Calculations on the iron phosphide Fe4P in Pm-3m with r2SCAN (remark: another spin order may be lower) yield a magnetic moment per formula unit of 10.81 μB.

Calculations on Pu2H3Se in P63/mmc with r2SCAN yield a magnetic moment per formula unit of 11.00 μB.

With r2SCAN, we obtain for the rubidium yttrium beryllium fluoride RbYBeF6 in P21/m a magnetic moment per formula unit of 0.00 μB.

With PBE+U, we obtain for intermetallic Gd2RhGa8 in P4/mmm a magnetic moment per formula unit of 0.00 μB.

With r2SCAN0, we obtain for Sr23YZr4O32 in Cmmm a magnetic moment per formula unit of 1.00 μB.

With r2SCAN, we obtain for the bismuth ruthenium aluminum oxide Bi2RuAlO6 in P4/mmm (remark: doubtful; another spin order may be lower) a magnetic moment per formula unit of 1.12 μB.

Calculations on the lithium vanadium selenide Li3VSe4 in Imm2 with vdW-DF-cx yield a magnetic moment per formula unit of 0.48 μB.

Calculations on Zn15HgSi8O40 in P1 with r2SCAN yield a magnetic moment per formula unit of 0.00 μB.

With r2SCAN+rVV10, we obtain for NiAs-type BaO a magnetic moment per formula unit of 0.00 μB.

With r2SCAN+rVV10, we obtain for Cd2TeI2 in P3m1 a magnetic moment per formula unit of 0.00 μB.

With r2SCAN, we obtain for the lanthanum cobalt germanide LaCo5Ge3 in Cmcm a magnetic moment per formula unit of 0.00 μB.

With r2SCAN, we obtain for the lithium zinc nitride LiZnN in I-4 a magnetic moment per formula unit of 0.00 μB.